DFT results

- B2 NiSi in Pm-3m, (111) surface, terminated by half a layer of Si over Ni: r2SCAN isotropic surface stress f (tensile positive) 4.6 N/m
- MgCd4S5 in I-4, (210) surface, terminated by MgCd4S5 over MgCd4S5: r2SCAN+rVV10 isotropic surface stress f (tensile positive) 0.1 N/m
- LiEu2IrO6 in P2_1/c, (010) surface, terminated by O over O: r2SCAN isotropic surface stress f (tensile positive) 0.1 N/m
- Mg5CrRh6 in Immm, (001) surface, terminated by Mg2Rh2 over MgCrRh2: r2SCAN isotropic surface stress f (tensile positive) 1.2 N/m
- Y3IrCu2Al3 in P-62m, (10-10) surface, terminated by Y over Cu: r2SCAN isotropic surface stress f (tensile positive) 0.7 N/m
- GdZnTl in P6_3/mmc, (10-12) surface, terminated by ZnTl over 2 Gd: r2SCAN isotropic surface stress f (tensile positive) 0.6 N/m
- zinc-blende ZnTe, (100) surface, terminated by half a layer of Zn over Te: r2SCAN+rVV10 isotropic surface stress f (tensile positive) -0.1 N/m
- LuCuSi in P6_3/mmc, (10-10) surface, terminated by half a layer of Lu over CuSi: r2SCAN isotropic surface stress f (tensile positive) -0.3 N/m
- TiBO3 in C2/c, (10-1) surface, ending in O over TiBO: r2SCAN+U isotropic surface stress f (tensile positive) 0.6 N/m
- SrSn2Se3 in Immm, (103) surface, terminated by SrSn2Se3 over SrSn2Se3: r2SCAN+rVV10 isotropic surface stress f (tensile positive) 0.0 N/m
- IOF3 in P2_12_12_1, (010) surface, terminated by F over F, I and O: r2SCAN+rVV10 isotropic surface stress f (tensile positive) 0.1 N/m
- LaPt in Cmcm, (001) surface, terminated by half a layer of LaPt over LaPt: r2SCAN isotropic surface stress f (tensile positive) 0.9 N/m
- NaCl-type SnSb, (110) surface, terminated by half a layer of SnSb over SnSb: r2SCAN+rVV10 isotropic surface stress f (tensile positive) 0.6 N/m
- SrSc2Se4 in Pnma, (100) surface, ending in Sr over Se: r2SCAN+rVV10 isotropic surface stress f (tensile positive) -0.1 N/m
- Bi3AsS6 in Cmc2_1, (130) surface, terminated by 2 S over Bi: r2SCAN+rVV10 isotropic surface stress f (tensile positive) -0.3 N/m
- Nb7B4C4 in Immm, (101) surface, terminated by B over Nb and C: r2SCAN isotropic surface stress f (tensile positive) 1.0 N/m